Task: estimate the r²SCAN+rVV10 with HSE06 band edges result for the tetragonal BiOBr(001)/cubic VFeSb(110) heterojunction.
Answer: valence band offset E_v(BiOBr) − E_v(VFeSb) -2.66 eV

Q: What does r²SCAN+rVV10 with HSE06 band edges give for P213 RuSi(110) on P42/mnm SnO2(110), fit 4?
A: The valence band offset E_v(RuSi) − E_v(SnO2) is 2.87 eV and the conduction band offset E_c(RuSi) − E_c(SnO2) is 0.717 eV.